We ran r2SCAN on K2AuCuSe2 (C2/m) and found that its cell volume V (12 atoms) is 374.9 Å³ and its volume per atom is 31.24 Å³.
We ran PBEsol on Al6Se7 (P21/m, #11) and found that its cell volume V (26 atoms) is 536.3 Å³ and its volume per atom is 20.63 Å³.
When AgCoS2 (R-3m, #166) is calculated with MACE-MPA-0+D3(BJ) (machine-learned potential), the cell volume V (hexagonal axes, Z = 3) is 193.9 Å³.
We ran SCAN on KCu3S2 (C2/m, #12) and found that its cell volume V (24 atoms) is 420.2 Å³.
When Mg4P6ON12 (I-43m) is calculated with r2SCAN, the cell volume V is 529.9 Å³ and the number of formula units Z is 2.
When Cu5Pb2Sn4 (P-3m1, #164) is calculated with r2SCAN+rVV10, the cell volume V is 222.5 Å³, the number of atoms in the cell is 11 and the volume per atom is 20.23 Å³.
We ran MACE-MPA-0 (machine-learned potential) on Ta2W6NbCo (Amm2, #38) and found that its cell volume V is 324.2 Å³ and its number of atoms in the cell is 20.
We ran r2SCAN on 27H-SiC (P3m1) and found that its cell volume V (54 atoms) is 557.9 Å³.
When ordered Ge0.75Sn0.25 (P-3m1, #164) is calculated with r2SCAN+rVV10, the cell volume V (8 atoms) is 205.0 Å³.
We ran r2SCAN on La3Sc2Sn3 (P63/mcm, #193) and found that its cell volume V (Z = 2) is 478.4 Å³ and its volume per atom is 29.90 Å³.
When Mg3Pt12Al (P4/mmm, #123) is calculated with r2SCAN, the cell volume V is 240.6 Å³ and the number of formula units Z is 1.
We ran r2SCAN on CaB2O4 (Cccm, #66) and found that its cell volume V is 270.5 Å³ and its number of formula units Z is 4.
We ran rVV10 on C20H8I2Mn2O8S2 (P-1, #2) and found that its cell volume V is 574.5 Å³, its number of atoms in the cell is 42 and its volume per atom is 13.68 Å³.
When Cm6WO12 (R-3, #148) is calculated with r2SCAN, the cell volume V (hexagonal axes) is 844.7 Å³ and the number of atoms in the cell is 57.
When AgScSe2 (P-3m1, #164) is calculated with r2SCAN+rVV10, the cell volume V is 85.68 Å³, the number of atoms in the cell is 4 and the volume per atom is 21.42 Å³.
When AlO(OH) (Pmn21, #31) is calculated with r2SCAN, the cell volume V (8 atoms) is 56.48 Å³.
We ran PET-OMat-S (machine-learned potential) on cohenite (Fe3C) and found that its cell volume V is 150.9 Å³, its number of atoms in the cell is 16 and its volume per atom is 9.431 Å³.
When GdYAl2O6 (R32, #155) is calculated with MACE-MPA-0 (machine-learned potential), the cell volume V (hexagonal axes, Z = 3) is 313.6 Å³.
We ran r2SCAN on chalcopyrite-type ZnGeP2 and found that its cell volume V is 317.9 Å³ and its number of formula units Z is 4.
When M'-YTaO4 (P2/c, #13) is calculated with r2SCAN, the cell volume V (12 atoms) is 147.2 Å³.
We ran r2SCAN on Pd5Se4 (P21/c, #14) and found that its cell volume V (18 atoms) is 338.6 Å³.
We ran r2SCAN+rVV10 on Li8InGa7Te16 (P2) and found that its cell volume V (32 atoms) is 953.0 Å³ and its volume per atom is 29.78 Å³.
When ordered Hf0.5Ti0.5S2 (P2/m, #10) is calculated with PBE+D3(BJ), the cell volume V (6 atoms) is 118.8 Å³ and the volume per atom is 19.80 Å³.
When AgSbS (Pnma, #62) is calculated with PBEsol, the cell volume V is 312.8 Å³ and the number of formula units Z is 4.